First-principles data

Task: estimate the r2SCAN result for Hf₄SiN₂ (#63).
Answer: width of the hyperbolic range of photon energy 0.00 eV, chroma C* 8, lightness L* 76, redness a* -1, yellowness b* 8 and least plasma energy over polarisations 2.16 eV

Q: What does r2SCAN give for ZnSc₄ (#139)?
A: The width of the hyperbolic range of photon energy is 0.00 eV, the chroma C* is 1, the lightness L* is 73, the redness a* is 1, the yellowness b* is 1 and the least plasma energy over polarisations is 2.54 eV.

Q: What does r2SCAN+rVV10 give for GaIn₂Na (#62)?
A: The width of the hyperbolic range of photon energy is 0.00 eV, the chroma C* is 2, the lightness L* is 87, the redness a* is 0.00, the yellowness b* is -2 and the least plasma energy over polarisations is 3.01 eV.

Task: estimate the r2SCAN result for Li2BaEr4Te6 (R3m).
Answer: width of the hyperbolic range of photon energy 0.22 eV, chroma C* 16, lightness L* 45, redness a* 16, yellowness b* 1 and least plasma energy over polarisations 0.41 eV